crystal; space group; system; lab value; functional; result
CuRhO2(01-12) (R-3m)/Cu2SiS3(010) (Cc); -; -; -; r²SCAN+rVV10 with HSE06 band edges; "ΔE_v (CuRhO2 relative to Cu2SiS3) 0.01 eV; ΔE_c (CuRhO2 relative to Cu2SiS3) -0.20 eV"
NiAs2O6; No. 162; -; -; HSE06; calculated band gap 4.64 eV
BaTi2P2O; No. 123; -; -; r²SCAN; "fractional change in magnetic moment per fractional change in volume 1.64; bulk modulus (K) 76.8 GPa"
Hf3SiO8; P-43m; -; -; r²SCAN; bulk modulus 260 GPa
kesterite CZGS; No. 82; -; Cu2ZnGeS4 (orthorhombic, Pmn21): density = 4.37 g/cm³ (experimental density); r²SCAN+rVV10; "density 4.46 g/cm3; energy relative to competing phases -7 meV atom⁻¹; cohesive energy of the solid 3.86 eV/atom"
Mg3Pt2Au; P4/mmm; -; -; HSE06; lowest optical phonon frequency at Γ (imaginary shown as negative) 59.09 1/cm
zinc diarsenide (ZnAs2); No. 96; interstitial H atom (H_i); -; r²SCAN with HSE06 band edges; "charge-state transition level (−/+) referenced to the VBM 1.09 eV; charge-state transition level (−/+) under the CBM 0.64 eV"
O; P3221; -; -; PET-OMat-S+D3(BJ) (machine-learned potential); lowest optical phonon frequency at Γ (imaginary shown as negative) 31.78 1/cm
Sc5As2P2; No. 64; -; -; r²SCAN; net spin moment 0.23 μB per atom
La3Ga; No. 11; -; -; r²SCAN; "reflectance at a wavelength of 450 nm 65 %; reflectance at a wavelength of 550 nm 66 %; reflectance at a wavelength of 633 nm 66 %; reflectance at a wavelength of 650 nm 66 %"
MnRhIr2; No. 139; -; -; r²SCAN; "unscreened free-carrier plasma energy ħω_p 5.53 eV; minimum unscreened ħω_p over polarizations 4.17 eV; localized surface plasmon resonance quality factor −ε_1/ε_2 at 633 nm 0.39; solar energy absorption of an opaque layer 28 %; luminous transmittance T_lum for a 10 nm thin film 11 %; spectral width of the indefinite-permittivity range 0.00 eV"
TaIrGe; P-62m; -; -; optPBE-vdW; near-Fermi-level density of states (DOS, window half-width ≈ 0.2 eV) 0.795 states/eV per atom